DFT results

| Formula | Space group | System | Method | Remark | Result |
|---|---|---|---|---|---|
| CsCe2Se5 | Cmcm | - | r²SCAN+rVV10 | - | occupation n_5p per Cs atom 6.0; DOS-weighted average of E − EF over occupied Cs 5p states -8.66 eV; occupation n_5d per Ce atom 2.0; occupation n_4f per Ce atom 1.1; DOS-weighted average of E − EF over occupied Ce 4f states -0.76 eV; occupation n_4p per Se atom 4.5 |
| tetragonal CaNi4Ge6 | #121 | - | r²SCAN | - | ε′(633 nm) 4.6; imaginary part of the dielectric function at 633 nm 24 |
| ScMgIrSn | F-43m | - | r²SCAN | - | calculated direct band gap deformation potential ∂Eg,dir/∂ln V -3.38 eV; K 128 GPa |
| tetragonal Ca2RhPd3Sb4 | #115 | - | r²SCAN | - | density 7.34 g/cm³ |
| HP3-silicon disulfide | - | - | HSE12 | - | calculated minimum vertical band gap 4.665 eV |
| monoclinic lanthanum indate | #11 | - | r²SCAN | - | convex hull distance ΔE_hull 82 meV per atom; crystal binding energy relative to isolated atoms 5.69 eV atom⁻¹; density 6.14 g/cm³ |
| 1T-ZrSe2 | P-3m1 | electrons | r²SCAN+SOC | The undoped crystal's own electrons and holes change the coefficient by 10 μV/K or more up to 10¹⁹ per cm³ at 600 K and up to 10¹⁹ at 900 K, and the second set's often at heavier doping and lower temperature too. Those values hang on the gap, and on giving electrons and holes the same relaxation time. r2SCAN usually makes a gap too narrow. HSE06 gives these bands a gap of 0.80 eV | absolute Seebeck coefficient S(T = 900 K) at doping level N = 1e+18 cm⁻³ -34 μV/K; absolute Seebeck coefficient S(T = 900 K) at doping level N = 1e+19 cm⁻³ -209 μV/K; absolute Seebeck coefficient S(T = 900 K) at doping level N = 1e+20 cm⁻³ -330 μV/K; absolute Seebeck coefficient S(T = 900 K) at doping level N = 1e+21 cm⁻³ -161 μV/K |
| triclinic Cs2Hg3Sn2S8 | #2 | - | r²SCAN | without LO-TO splitting | highest Γ-point phonon frequency 352 cm^-1 |
| trigonal W3MoSe6S2 | #156 | - | r²SCAN+rVV10 | - | convex hull distance ΔE_hull 12 meV per atom; crystal binding energy relative to isolated atoms 5.18 eV atom⁻¹; density 8.21 g/cm³; heat of formation with spin-orbit effects included -0.696 eV atom⁻¹ |
| D022 TaAl3 | I4/mmm | Pt substituting for Al (site 2 of 2), 1 in 27 | optB86b-vdW | doubtful: it includes the strain energy of another functional's geometry | substitution energy -0.92 eV |
| Cs3RbTlBr5 | P1 | - | HSE06 | - | calculated band gap 4.82 eV |
| hexagonal AgAu6Sn | #187 | - | r²SCAN | - | ⟨q_Bader⟩(Ag) 0.30 e; ⟨q_Bader⟩(Au) -0.20 e; ⟨q_Bader⟩(Sn) 0.89 e |
| CoPt6Al | P4/mmm | - | r²SCAN | - | E_form -0.41 eV atom⁻¹ |
| xenotime terbium phosphate | - | Mn_Tb, optimal growth conditions for forming the defect | r²SCAN with HSE06 band edges | - | formation energy at the VBM for charge state 0 1.77 eV; formation energy at the VBM for charge state -1 3.46 eV; formation energy at the VBM for charge state -2 11.44 eV; formation energy at the VBM for charge state -4 26.14 eV |
| CuGaSe2 (101)/MgGeP2 (101) heterostructure, fit 2 | - | - | r²SCAN+rVV10 with HSE06 band edges | this method missed its lab check | valence band discontinuity ΔEv (positive if higher in CuGaSe2) -0.07 eV; conduction band discontinuity ΔEc (positive if higher in CuGaSe2) -0.79 eV |
| tetragonal ZnSiSb2 | #122 | Sb_Zn, optimal growth conditions for forming the defect | r²SCAN+rVV10 with HSE06 band edges | further charges may be stable | formation energy at the VBM for charge state -3 5.39 eV |
| trigonal La3Te2S | #164 | under an applied pressure of 2 GPa | HISS | - | volume per atom 29.9 Å^3/atom |
| orthorhombic lanthanum aluminate | #63 | Mg_La, Wyckoff 8e, x = 0.33, y = 0, z = 0 | r²SCAN with HSE06 band edges | - | number of unpaired electrons per defect of charge +2 1; number of unpaired electrons per defect of charge +1 0.00; number of unpaired electrons per defect of charge 0 1; number of unpaired electrons per defect of charge -1 0.00 |
| monoclinic CuMo2O7 | #13 | - | r²SCAN+U | - | density 4.00 g/cm³; energy relative to competing phases 58 meV per atom |
| triclinic TaV3Mo6 | #2 | - | r²SCAN | - | NN V–Mo separation 2.58 Å; V–V nearest-neighbor distance 2.63 Å; Mo–Mo nearest-neighbor distance 2.64 Å; NN Ta–V separation 2.71 Å |
| orthorhombic RbMoF6 | #71 | - | r²SCAN+U | - | volume per atom 25.9 Å^3/atom |
| monoclinic Pr3EuAl4O12 | #5 | - | r²SCAN | - | NN Al–O separation 1.89 Å; NN Eu–O separation 2.37 Å; NN Pr–O separation 2.41 Å |
| monoclinic CsMgVCl6 | #5 | - | r²SCAN+U+rVV10 | - | magnitude of e²qQ/h at the Mg site 0.836 MHz; highest nuclear quadrupole resonance frequency of magnesium 0.235 MHz; principal component of the electric field gradient at the vanadium site 7.02 ×10²¹ V/m²; V-site field-gradient asymmetry parameter 0.64; magnitude of e²qQ/h at the V site 8.83 MHz; highest nuclear quadrupole resonance frequency of vanadium 1.81 MHz |
| cubic V6AlSn | #200 | - | r²SCAN | - | occupation n_3d per V atom 4.0; DOS-weighted average of E − EF over occupied V 3d states -1.45 eV; occupation n_3p per Al atom 2.7; DOS-weighted average of E − EF over occupied Al 3p states -2.53 eV; occupation n_5s per Sn atom 1.3; DOS-weighted average of E − EF over occupied Sn 5s states -8.66 eV |
| Gd3SbO3 | C2/m | - | r²SCAN | - | mean-field transition temperature TMF 33 K; Weiss constant θ -36 K |
| monoclinic CoFe2Se4 | #8 | - | r²SCAN+SOC | - | magnetic polarization J (spin only) 0.10 T |
| hexagonal BaSrPt8B2 | #191 | - | r²SCAN | - | average interband ε₂ between 800 and 2500 nm 34 |
| Ti2Fe2Ru2GaAl | P-4m2 | - | r²SCAN | - | 3d-projected local density of states at the Fermi level per eV per titanium atom 0.18; 3d-projected local density of states at the Fermi level per eV per iron atom 0.65; 4d-projected local density of states at the Fermi level per eV per ruthenium atom 0.18; 4s-projected local density of states at the Fermi level per eV per gallium atom 0.006; 4p-projected local density of states at the Fermi level per eV per gallium atom 0.049; 3p-projected local density of states at the Fermi level per eV per aluminum atom 0.055 |
| hexagonal Mg3IrAl3Ge2 | #189 | - | r²SCAN | - | ε′(633 nm) 9.3; imaginary part of the dielectric function at 633 nm 17 |
| amorphous B51Si49 oxynitride with 30% N | - | - | r²SCAN+rVV10 | a learned potential made the glass | site-averaged B Born charge 2.11 e; site-averaged N Born charge -1.95 e; site-averaged O Born charge -1.67 e; site-averaged Si Born charge 3.21 e |
| tetragonal Ta5W3 | #123 | ε_[001] = -2.4%, uniaxial | r²SCAN | - | volume per atom 17.1 Å^3/atom |
| In4Al4P3As5 | Cm | - | HSE06 | - | calculated minimum vertical band gap 1.684 eV |